First-principles data

Compound  Space group  Case  Functional  Result
Bi3InPd4Sr2  P-4m2  -  r²SCAN+rVV10  CIELAB lightness 77; CIELAB a* 5; CIE 1976 b* coordinate 26; colour coordinate C* (CIELAB) 26
HfSc4N4  R-3m  (0001) face  RPBE  E_ad of H using RPBE -1.24 eV